Q: What does r²SCAN give for Cr8Ir in I4/mmm?
A: The resistivity–mean free path product along the worst axis is 21.2 ×10⁻¹⁶ Ω m².

Q: What does r²SCAN give for the calcium rhodium indium silicide Ca2Rh5InSi2 in P4/mbm?
A: The resistivity–mean free path product along the worst axis is 46.9 ×10⁻¹⁶ Ω m².